{"compound": "Al2SeS", "space_group": "R3m, No. 160", "method": "PBE+D3(BJ)", "cell volume (hexagonal axes) [Å³]": 549.3, "number of atoms in the cell": 24}
{"compound": "Al2GeSe", "space_group": "I-42d, No. 122", "method": "r2SCAN+rVV10", "cell volume (Z = 4) [Å³]": 376.0}